Computed values

Ca3MnN3 (Cmcm), neutral Mn vacancy, 56-atom cell by r2SCAN => mean radial shift ⟨Δr⟩ of the defect's first neighbours (negative if inward) 0.385 angstrom, maximum host-atom displacement 0.440 angstrom
Zr₂TiRuN₄ (P2₁/m), neutral titanium-on-zirconium antisite defect (Ti_Zr) (site 1 of 2), 32 atoms/cell by r2SCAN => mean radial shift ⟨Δr⟩ of the defect's first neighbours (negative if inward) -0.057 angstrom, maximum host-atom displacement 0.201 angstrom
ZrSnS₃Se (C2/m), neutral zirconium vacancy (V_Zr), 24 atoms/cell by r2SCAN => mean radial shift ⟨Δr⟩ of the defect's first neighbours (negative if inward) -0.274 angstrom, maximum host-atom displacement 1.028 angstrom
Ti₄Nb₃N₇ (C2/m), neutral niobium vacancy (V_Nb) (site 2 of 2), 42 atoms/cell by r2SCAN => mean radial shift ⟨Δr⟩ of the defect's first neighbours (negative if inward) 0.004 angstrom, maximum host-atom displacement 0.137 angstrom
Zr₂Zn₃ (P4/mbm), neutral zinc vacancy (V_Zn) (4-fold site), 30 atoms/cell by r2SCAN => mean radial shift ⟨Δr⟩ of the defect's first neighbours (negative if inward) -0.086 angstrom, maximum host-atom displacement 0.113 angstrom
AgRhSnS₄ (Imma), neutral sulfur-on-rhodium antisite defect (S_Rh), 28 atoms/cell by r2SCAN => mean radial shift ⟨Δr⟩ of the defect's first neighbours (negative if inward) 0.138 angstrom, maximum host-atom displacement 0.193 angstrom
MgCdZn2O4 (I-4), neutral Zn-on-Cd antisite, 32-atom cell by HSE06 => mean radial shift ⟨Δr⟩ of the defect's first neighbours (negative if inward) -0.162 angstrom, maximum host-atom displacement 0.165 angstrom
Y₅Rh₂Au (Fmmm), neutral rhodium vacancy (V_Rh), 32 atoms/cell by r2SCAN => mean radial shift ⟨Δr⟩ of the defect's first neighbours (negative if inward) 0.029 angstrom, maximum host-atom displacement 0.096 angstrom
ScNi₂AsO₆ (R3), neutral nickel vacancy (V_Ni) (site 2 of 2), 40 atoms/cell by PBEsol => mean radial shift ⟨Δr⟩ of the defect's first neighbours (negative if inward) 0.114 angstrom, maximum host-atom displacement 0.162 angstrom
RbKAlF₅ (Pmmm), neutral aluminum vacancy (V_Al), 32 atoms/cell by r2SCAN => mean radial shift ⟨Δr⟩ of the defect's first neighbours (negative if inward) 0.262 angstrom, maximum host-atom displacement 0.373 angstrom
CoNi₆Cu (P4/mmm), neutral copper-on-nickel antisite defect (Cu_Ni) (next to 4 Co and 8 Ni), 32 atoms/cell by r2SCAN => mean radial shift ⟨Δr⟩ of the defect's first neighbours (negative if inward) 0.013 angstrom, maximum host-atom displacement 0.021 angstrom
ZrGaAl₂ (P4/mmm), neutral zirconium vacancy (V_Zr), 32 atoms/cell by r2SCAN => mean radial shift ⟨Δr⟩ of the defect's first neighbours (negative if inward) -0.102 angstrom, maximum host-atom displacement 0.107 angstrom
SnSbTe₃ (P-1), neutral antimony-on-tin antisite defect (Sb_Sn), 30 atoms/cell by r²SCAN+rVV10 => mean radial shift ⟨Δr⟩ of the defect's first neighbours (negative if inward) 0.001 angstrom, maximum host-atom displacement 0.026 angstrom
ScAlN2 (Pm), neutral Al vacancy (site 3 of 4), 32-atom cell by r2SCAN (remark: doubtful: the cell, or its vacuum, may be too small for this result) => mean radial shift ⟨Δr⟩ of the defect's first neighbours (negative if inward) 0.560 angstrom, maximum host-atom displacement 1.017 angstrom
InGa₂Al₄P₇ (Imm2), neutral gallium-on-phosphorus antisite defect (Ga_P) (site 2 of 7), 28 atoms/cell by r2SCAN => mean radial shift ⟨Δr⟩ of the defect's first neighbours (negative if inward) 0.114 angstrom, maximum host-atom displacement 0.127 angstrom
Ba₂FeGe₂O₇ (P-42₁m), neutral barium vacancy (V_Ba), 48 atoms/cell by r2SCAN => mean radial shift ⟨Δr⟩ of the defect's first neighbours (negative if inward) 0.223 angstrom, maximum host-atom displacement 0.362 angstrom
Cd₅ZnS₂Se₄ (P31m), neutral selenium vacancy (V_Se) (site 1 of 2), 36 atoms/cell by r2SCAN => mean radial shift ⟨Δr⟩ of the defect's first neighbours (negative if inward) -0.281 angstrom, maximum host-atom displacement 0.657 angstrom
In₃GaAl₄As₈ (Cm), neutral indium vacancy (V_In) (site 3 of 3), 32 atoms/cell by r2SCAN => mean radial shift ⟨Δr⟩ of the defect's first neighbours (negative if inward) -0.139 angstrom, maximum host-atom displacement 0.286 angstrom
RbAg₃Te₂ (P-3m1), neutral rubidium vacancy (V_Rb), 36 atoms/cell by r2SCAN => mean radial shift ⟨Δr⟩ of the defect's first neighbours (negative if inward) -0.036 angstrom, maximum host-atom displacement 0.055 angstrom
BaClBr (Pnma), neutral bromine vacancy (V_Br), 24 atoms/cell by HSE06 => mean radial shift ⟨Δr⟩ of the defect's first neighbours (negative if inward) -0.054 angstrom, maximum host-atom displacement 0.096 angstrom
Ca₂Ni₄InSb₃ (P-4m2), neutral calcium vacancy (V_Ca), 30 atoms/cell by r2SCAN => mean radial shift ⟨Δr⟩ of the defect's first neighbours (negative if inward) -0.007 angstrom, maximum host-atom displacement 0.066 angstrom